First-principles data

r²SCAN predicts that Ti₇Nb₃Ga₃Sb₃ (#189) has a Fermi-level DOS projected onto Ti 3d orbitals (per eV per Ti atom) of 0.86, a Fermi-level DOS projected onto Nb 4d orbitals (per eV per Nb atom) of 0.92, a Fermi-level DOS projected onto Ga 4s orbitals (per eV per Ga atom) of 0.007, a Fermi-level DOS projected onto Ga 4p orbitals (per eV per Ga atom) of 0.12, a Fermi-level DOS projected onto Sb 5s orbitals (per eV per Sb atom) of 0.013 and a Fermi-level DOS projected onto Sb 5p orbitals (per eV per Sb atom) of 0.052.
r²SCAN predicts that Ba₂AgAu₃Al₄ (#115) has a Fermi-level DOS projected onto Ba 5d orbitals (per eV per Ba atom) of 0.76, a Fermi-level DOS projected onto Ag 4d orbitals (per eV per Ag atom) of 0.073, a Fermi-level DOS projected onto Au 5d orbitals (per eV per Au atom) of 0.091 and a Fermi-level DOS projected onto Al 3p orbitals (per eV per Al atom) of 0.79.
r²SCAN gives Ta₅P₄ (#87) a Fermi-level DOS projected onto Ta 5d orbitals (per eV per Ta atom) of 0.41 and a Fermi-level DOS projected onto P 3p orbitals (per eV per P atom) of 0.12.
r²SCAN predicts that V6CN2 (P42/mnm) has a Fermi-level DOS projected onto V 3d orbitals (per eV per V atom) of 1.29, a Fermi-level DOS projected onto C 2p orbitals (per eV per C atom) of 0.086 and a Fermi-level DOS projected onto N 2p orbitals (per eV per N atom) of 0.087.